Computed values

With r²SCAN, we obtain for GaIrLi2 [F-43m] a real part of the dielectric function at 633 nm of -9.6 and an imaginary permittivity ε″ at 633 nm of 16.

Calculations on In3Ni2Sr2 [C2/m] with r²SCAN yield a real part of the dielectric function at 633 nm of -2.7 and an imaginary permittivity ε″ at 633 nm of 16.

With r²SCAN, we obtain for Hf3Cu4Ge4 [Immm] a real part of the dielectric function at 633 nm of 10 and an imaginary permittivity ε″ at 633 nm of 17.

Calculations on Sn4CuPd3Sr2 [P-4m2] with r²SCAN yield a real part of the dielectric function at 633 nm of -10 and an imaginary permittivity ε″ at 633 nm of 9.3.

Calculations on Cu2Mg3Sr [P6/mmm] with r²SCAN yield a real part of the dielectric function at 633 nm of -15 and an imaginary permittivity ε″ at 633 nm of 9.8.

With r²SCAN, we obtain for InCuCa [Pnma] a real part of the dielectric function at 633 nm of -7.8 and an imaginary permittivity ε″ at 633 nm of 22.

Calculations on V2RhAu [P4/mmm] with r²SCAN yield a real part of the dielectric function at 633 nm of 6.4 and an imaginary permittivity ε″ at 633 nm of 28.

With r²SCAN, we obtain for Pd2RuYB [P4/mmm] a real part of the dielectric function at 633 nm of 10 and an imaginary permittivity ε″ at 633 nm of 23.

With r²SCAN, we obtain for In2Ti6CO [Fm-3m] a real part of the dielectric function at 633 nm of 12 and an imaginary permittivity ε″ at 633 nm of 21.

With r2SCAN+rVV10, we obtain for AuSnS2 [R-3m] a real part of the dielectric function at 633 nm of 11 and an imaginary permittivity ε″ at 633 nm of 4.6.

Calculations on Ti2CAs [R3m] with r²SCAN yield a real part of the dielectric function at 633 nm of 3.8 and an imaginary permittivity ε″ at 633 nm of 19.

Calculations on Hf4NbC5 [I4/m] with r²SCAN yield a real part of the dielectric function at 633 nm of 8.3 and an imaginary permittivity ε″ at 633 nm of 13.